First-principles data

Task: estimate the SCAN+rVV10 result for MgPtPdSn [F-43m].
Answer: unit cell volume (16 atoms) 260.2 Å³

Q: What does PBEsol give for CsGaTe2 [P4_2/m]?
A: The unit cell volume is 413.6 Å³, the number of atoms in the cell is 8 and the volume per atom is 51.70 Å³.

Q: What does PBEsol give for Ba3CaO4 [Cmmm]?
A: The unit cell volume (16 atoms) is 302.9 Å³.

Task: estimate the HSE06 result for TaPd6Al [P4/mmm].
Answer: unit cell volume (8 atoms) 118.4 Å³ and volume per atom 14.80 Å³

Task: estimate the PBEsol result for CoNi2Al3 [P4/mmm].
Answer: unit cell volume 139.8 Å³, number of formula units Z 2 and volume per atom 11.65 Å³

Task: estimate the WC result for Sc2Cu2GeSiSb2 [P-4m2].
Answer: unit cell volume 144.7 Å³, number of formula units Z 1 and volume per atom 18.09 Å³

Q: What does r2SCAN+rVV10 give for BN2S2OF7 [P2_1/m]?
A: The unit cell volume (26 atoms) is 332.3 Å³.

Task: estimate the r²SCAN result for LiCa2Mg3Au6 [Cmmm].
Answer: unit cell volume (Z = 2) 466.9 Å³

Task: estimate the r2SCAN+D3(BJ) result for Cd2HgS2Se [P1].
Answer: unit cell volume (12 atoms) 273.6 Å³

Task: estimate the rVV10 result for alpha-PtO2 [P-3m1].
Answer: unit cell volume 35.81 Å³, number of formula units Z 1 and volume per atom 11.94 Å³

Q: What does HSE06 give for cubic inverse perovskite Ca3GeO?
A: The unit cell volume is 105.3 Å³ and the number of formula units Z is 1.

Task: estimate the PBEsol result for wurtzstannite Cu2HgGeS4.
Answer: unit cell volume (16 atoms) 311.9 Å³

Q: What does PBEsol give for W5Si3-type V5Si3?
A: The unit cell volume (32 atoms) is 405.3 Å³.

Task: estimate the PBEsol result for Li2CdZnF6 [R3].
Answer: unit cell volume (hexagonal axes) 333.2 Å³ and number of atoms in the cell 30

Task: estimate the PBEsol result for Cd4As3P5 [P2].
Answer: unit cell volume (12 atoms) 273.3 Å³

Q: What does r2SCANh give for Cu2TiO3 [C2/m]?
A: The unit cell volume is 274.8 Å³ and the number of formula units Z is 4.

Q: What does r²SCAN give for MgIr8 [I4/mmm]?
A: The unit cell volume (Z = 2) is 258.7 Å³.

Q: What does HSE06 give for SnGe2O6 [C2/c]?
A: The unit cell volume is 482.8 Å³ and the number of formula units Z is 4.

Q: What does r²SCAN give for Sc4ZrNi2Bi [I4/mcm]?
A: The unit cell volume (Z = 4) is 656.3 Å³.

Q: What does AM05 give for LiInSeS [I2_12_12_1]?
A: The unit cell volume is 391.5 Å³ and the number of formula units Z is 4.

Q: What does vdW-DF-C09 give for LiAgSe [Pmn2_1]?
A: The unit cell volume (6 atoms) is 120.3 Å³.

Q: What does r²SCAN give for Zr2Cu2Ga3 [I4/mmm]?
A: The unit cell volume is 227.4 Å³, the number of atoms in the cell is 14 and the volume per atom is 16.24 Å³.

Q: What does r²SCAN give for DyOF [P4/nmm]?
A: The unit cell volume (Z = 2) is 79.44 Å³.

Q: What does MACE-MPA-0 (machine-learned potential) give for Sr2AgGa [P4/mmm]?
A: The unit cell volume is 121.9 Å³, the number of atoms in the cell is 4 and the volume per atom is 30.46 Å³.

Q: What does PBEsol give for Pt2NCl [P-4m2]?
A: The unit cell volume is 59.87 Å³ and the number of atoms in the cell is 4.

Q: What does r²SCAN give for La5Th8PuAm [P3m1]?
A: The unit cell volume is 500.9 Å³ and the number of formula units Z is 1.

Q: What does r2SCAN+rVV10 give for Ba3Bi5 [Fdd2]?
A: The unit cell volume is 2482 Å³ and the number of atoms in the cell is 64.

Q: What does revPBE give for InAuO [Cmme]?
A: The unit cell volume is 267.9 Å³, the number of atoms in the cell is 12 and the volume per atom is 22.33 Å³.

Q: What does BEEF-vdW give for Heusler NbCo2Al [Fm-3m]?
A: The unit cell volume is 212.7 Å³ and the number of formula units Z is 4.

Task: estimate the r2SCAN+D3(BJ) result for MnV2S6 [C2/m] (remark: doubtful).
Answer: unit cell volume 326.0 Å³ and number of atoms in the cell 18

Task: estimate the PBEsol result for IrNi5 [P-62m].
Answer: unit cell volume 66.75 Å³ and number of formula units Z 1

Task: estimate the BKS (force field) result for high quartz (SiO2).
Answer: unit cell volume 124.3 Å³ and number of atoms in the cell 9